| Formula | Symmetry | Method | Result |
|---|---|---|---|
| CSi | P4₂/mnm | rev-vdW-DF2 | unit cell volume 87.12 Å³; number of atoms in the cell 8 |
| GeSi | R3̄m | PET-OMat-S (machine-learned potential) | unit cell volume (hexagonal axes, 12 atoms) 263.6 Å³; volume per atom 21.96 Å³ |
| NaCuSe | P4/nmm | PBEsol | unit cell volume 110.1 Å³; number of atoms in the cell 6 |
| Si₂TaTiV₂ | P4mm | PET-MAD-S 1.6 (machine-learned potential) | unit cell volume (Z = 1) 86.47 Å³; volume per atom 14.41 Å³ |